Calculated properties

At the r2SCAN+rVV10 level, Tl9BiTe6 in I4/m shows a distance to the convex hull of 0.0 meV per atom, a cohesive energy E_c of 2.78 eV/atom, a volumetric mass density of 9.00 g/cm3 and an energy of formation including the spin-orbit interaction of -0.294 eV/atom.
At the r2SCAN+U+rVV10 level, the manganese tungsten oxide Mn3WO6 in R-3 shows an elastic shear modulus of 49 GPa and an elastic modulus (E) of 131 GPa.
According to r2SCAN meta-GGA, LaCo2Si4 in Pnma has a ρλ figure of merit along the worst transport axis of 103 ×10⁻¹⁶ Ω m².
At the HSE06 hybrid DFT level, the Ni-Ag-In compound Ni2AgIn3 in Cmmm shows a mean density of states in a window of roughly ±0.2 eV centred on E_F of 0.364 states/eV per atom.
According to r2SCAN meta-GGA, the (100) surface of Fe6GaAl in P4/mmm (ending in 4 Fe over Fe2GaAl and, on the other side, ending in Fe2GaAl over 4 Fe) has a mean surface excess energy per unit area of 2.28 J/m^2 and a tensile surface stress averaged over both faces and all in-plane directions of 2.1 N/m.
At the r2SCAN meta-GGA level, crystalline HfTaN2/a-HfO2, with 2 O/nm² at the interface (remark: a learned potential made the glass; this method failed its lab check) shows an effective workfunction Φ_eff of 4.691 eV.
According to r2SCAN meta-GGA, Be2TeS in I-42d has a theoretical smallest valence-to-conduction band separation at the same k-point of 2.62 eV and a theoretical electronic band gap E_g with SOC included of 2.50 eV.
According to r2SCAN meta-GGA, a (110) slab of palladium germanide Pd21Ge8 in I41/a (outermost layer Pd, subsurface Ge) has a vacuum work function of 4.53 eV.
According to r2SCAN meta-GGA, ScHfZn4 in Pmmm has a density of states at the Fermi level of 0.63 per eV per atom.
According to r2SCAN meta-GGA, a (001) slab of titanium oxide Ti5O4 in I4/m has a γ_surf of 1.37 J/m^2.
At the r2SCAN meta-GGA level, NiSi64 in R-3m shows an elastic shear modulus of 67.6 GPa, an elastic modulus (E) of 165 GPa, a negative ratio of transverse to axial strain of 0.22, a volumetric mass density of 2.38 g/cm3, a K of 97.5 GPa and a universal anisotropy factor A_U of 0.22.
At the r2SCAN+SOC level, the Hf-Mo compound Hf2Mo in I4/mmm (on the lattice of Ti2Mo) shows a mean density of states in a window of roughly ±0.2 eV centred on E_F of 1.247 states/eV per atom.
At the r2SCAN meta-GGA level, a (110) slab of Bi2P4O13 in C2/c (outermost layer 2 O, subsurface Bi2O4, from the bulk band edges) shows a surface IP of 8.05 eV.
According to r2SCAN+rVV10, VPoS2 in C2/m has a net μ_spin (SOC) of 1.16 μB per formula unit.
At the r2SCAN meta-GGA level, Pd9CuSb2 in P4/mmm shows a bulk modulus K of 166 GPa.
At the r2SCAN with spin–orbit coupling level, the barium magnesium phosphide Ba2MgP2 in Cmc21 shows a S_a (undoped, 600 K) of -450 uV/K, a S_a (undoped, 900 K) of -380 uV/K, a Seebeck coefficient S_b of the undoped material at 600 K of -405 uV/K, a Seebeck coefficient S_b of the undoped material at 900 K of -335 uV/K, a Seebeck coefficient S_c of the undoped material at 600 K of -377 uV/K and a Seebeck coefficient S_c of the undoped material at 900 K of -344 uV/K.
At the r2SCAN meta-GGA level, ScSr2LiB4O10 in P21/c shows a DOS effective mass m_d* of the conduction band of 8.0 mₑ, a conduction-band effective DOS at 300 K of 5.7e+20 per cm³, an energy offset of the second conduction band from the first of 0.00 eV, a hole mass of 11 mₑ, a m_h* (DOS) of 12 mₑ and an effective density of states in the valence band at 300 K of 1e+21 per cm³.
At the r2SCAN+U level, Ca4FeO5 in C2/m shows a distance to the convex hull of 36 meV per atom and a volumetric mass density of 3.77 g/cm3.
According to r2SCAN+rVV10, AuAg2PSe4 in I-4 has a band center ε_4p − E_VBM of occupied Se states of -3.43 eV.
According to r2SCAN meta-GGA, the Ca-Ag-Al compound CaAg4Al in Cmmm has a volumetric mass density of 6.88 g/cm3, a signed distance to the hull of all other phases (positive above) of -2 meV per atom, a cohesive energy E_c of 3.08 eV/atom and a density of states at the Fermi level of 0.42 per eV per atom.
According to HSE06 hybrid DFT, a (001) slab of titanium vanadium nitride Ti3V2N4 in C2/m (6.2 Å film) has a theoretical E_gap of 0.00 eV.
According to r2SCAN+rVV10, Al0.74Si0.26O1.375N0.17 glass (remark: a learned potential made the glass) has a specific mass of 3.00 g/cm3.
At the HSE06 hybrid DFT level, As on Al's site in CuAu-ordered GaAlAs2 in P-4m2 shows a ZPL position for hole capture by a center of charge 0 of 1.05 eV, a Franck-Condon shift d_FC for capture of a hole by a center of charge 0 of 0.15 eV, a mean phonon energy ħω for hole capture at q = 0 of 28 meV, a lower bound on the Huang–Rhys factor S for hole capture in charge state 0 of 5.2, a classical nonradiative hole-trapping barrier (defect charge 0 before capture) of 1.41 eV and a vertical emission energy for radiative hole capture by the 0 state of 0.91 eV.
According to r2SCAN meta-GGA, the Ba-Pt-Zn-In compound BaPtZnIn2 in P4/nmm has a V_zz at the Ba nucleus of 6.13 ×10²¹ V/m², an EFG asymmetry parameter η at the Ba site of 0.00, a Ba NQCC (absolute value) of 35.0 MHz, a highest NQR transition frequency for Ba of 17.5 MHz, a V_zz at the Zn nucleus of -1.78 ×10²¹ V/m² and an EFG asymmetry parameter η at the Zn site of 0.00.